DFT results

formula	symmetry	case	theory	remark	result
In15GaBi4	P4/mmm	-	r²SCAN+rVV10	-	ΔHf 0.04 eV per atom
NbPt₂ on top of 4H-SiC(000-1)	-	-	r²SCAN with HSE06 band edges	this method failed its lab check	n-type barrier height 1.17 eV; p-type barrier height 1.96 eV
Mg₄PdAu₂	R-3m	-	r2SCAN	-	shear modulus 35.4 GPa; elastic modulus 92.4 GPa; ν 0.30; ρ_calc 7.63 g/cm3; hydrostatic bulk modulus 78.6 GPa; universal elastic anisotropy index 0.04
potassium chromite (KCrO₂)	P6₃/mmc	-	PBEsol	not the ground state	largest atomic spin magnetic moment 2.571 μ_B
H₆Si₂O	P2₁2₁2₁	-	r²SCAN+rVV10	-	energy separation between the two highest valence bands 0.00 eV
CuMg₂(PO₄)₂	P-1	-	r²SCAN+U	-	Cu atomic magnetic moment μ(Cu) 0.73 μ_B
ScPd₅Al₄	P4/mmm	-	r2SCAN	-	V/N 14.9 A^3/atom
HfPd₆Te	P4/mmm	-	r2SCAN	-	V/N 16.3 A^3/atom
Fr₂KGa₃F₁₂	R-3m	-	r2SCAN	-	EFG tensor eigenvalue Vzz for Fr -9.82 ×10²¹ V/m²; asymmetry parameter of the electric field gradient at Fr 0.00; EFG tensor eigenvalue Vzz for K 1.36 ×10²¹ V/m²; asymmetry parameter of the electric field gradient at K 0.00; magnitude of CQ(K) 1.98 MHz; max. NQR freq. (K) 0.989 MHz
GaInNAs	Pmn2₁	-	rev-vdW-DF2	-	density of electronic states g(E) within roughly 0.2 eV on either side of the Fermi level 0.031 states/eV per atom
Ag₃PdSc₃O₈	C2/m	-	r2SCAN	-	band center of the strongest IR absorption 360 cm-1; integrated intensity of the strongest infrared absorption band 2170 km/mol; sum of IR intensities 11168 km/mol; highest longitudinal-optic (LO) polar mode frequency 644 cm-1
a-HfSiZrOxNy (Hf:Si:Zr = 61:24:15, O:N = 77:23)	-	-	r²SCAN+rVV10	a learned potential made the glass	density d 7.45 g/cm3
triclinic CaSi₂O₅	-	-	r2SCAN	-	specific heat cv at 298 K 0.719 kJ/(kg K)
tantalum(V) oxide (Ta₂O₅)	Pmmn	-	r2SCAN	-	electron polaron coupling constant α 2.00; electron polaron stabilization energy 170 meV; electron effective mass including polaronic renormalisation 0.83 m_e; mean polar LO phonon energy 84 meV
La₂PdAgSb₄	P-4m2	-	r²SCAN+rVV10	-	shear modulus 28.8 GPa; elastic modulus 76.1 GPa; ν 0.32; ρ_calc 7.87 g/cm3; hydrostatic bulk modulus 71.1 GPa; universal elastic anisotropy index 0.50
Mg₁₅In	P-6m2	-	r2SCAN	-	ΔHf -0.03 eV per atom
Fe₁₇O₂₄	Cm	-	r²SCAN+U	-	largest atomic magnetic moment 3.90 μ_B; saturation magnetization 0.83 T
Y₃Rh₇Pt₂	R-3m	-	r2SCAN	-	V/N 17.3 A^3/atom
Ba₃SbBO₃	P6₃/mmc	-	r²SCAN+rVV10	-	shear modulus 29 GPa; elastic modulus 73 GPa
BaMgAu4In2	R-3m	-	r2SCAN	-	PDOS(EF) of barium 5d orbitals per eV per atom of Ba 0.65; PDOS(EF) of gold 5d orbitals per eV per atom of Au 0.088; PDOS(EF) of indium 5s orbitals per eV per atom of In 0.12; PDOS(EF) of indium 5p orbitals per eV per atom of In 0.72
CsKCd₂Sb₂	P-3m1	-	r²SCAN+rVV10	-	hull distance 21 meV per atom; cohesive energy Ec 2.16 eV per atom; ρ_calc 4.86 g/cm3; ΔEf with SOC -0.507 eV per atom
AlCrP2O2N4	Cm	-	r2SCAN	-	V/N 9.1 A^3/atom
RhSbSe	Pca21	-	r²SCAN + SOC	-	valence-band spin splitting Δv 34 meV; spin-orbit-induced spin splitting in the conduction band 2 meV
In₂Ti₂O₇	C2/m	-	LDA	-	calculated minimum direct energy gap 3.144 eV
Ca₃Si₂As₄	C2/c	-	r2SCAN	-	density of states effective mass for electrons 0.83 m_e; conduction band effective density of states Nc at 300 K 1.9e+19 cm⁻³; energy separation to the next conduction band 0.83 eV; effective mass of a hole (m*h) 0.46 m_e; m*_DOS,h 0.61 m_e; valence-band effective DOS at 300 K 1.2e+19 cm⁻³
Ca₂YGaTe₅	Cmc2₁	-	r²SCAN+rVV10 shifted to the HSE06 gap	-	refractive index along the a axis at 589 nm 3.34; refractive index along the b axis at 589 nm 3.13; refractive index along the c axis at 589 nm 3.29
NaTl2RuF6	Fm-3m	-	HSE06	-	highest Ru on-site moment magnitude within atom-centered spheres 0.65 μ_B
ScRh₂Ge	Cmcm	-	r2SCAN	-	Fermi-level density of states 0.45 per eV per atom
CuAu-type LiBi	-	-	r²SCAN+rVV10	-	shear modulus 11 GPa; elastic modulus 31 GPa
Cu2AlBSe4	I-4	B on Al's site	r²SCAN with HSE06 band edges	-	emission bandwidth at 300 K for hole capture by a center of charge -2 0.27 eV
GaSi₃C₃N	Pm	-	r2SCAN	-	C11 539 GPa; C12 60.6 GPa; C13 66.0 GPa; C22 490 GPa; C23 113 GPa; C33 483 GPa
FeRu	P-6m2	-	r2SCAN	-	largest atomic magnetic moment 2.90 μ_B; saturation magnetization 0.00 T; magnitude of the spin polarization at the Fermi level 0.00 %; magnetic energy difference ΔE = E_other − EFM (lowest-energy other order) -267.3 meV per magnetic atom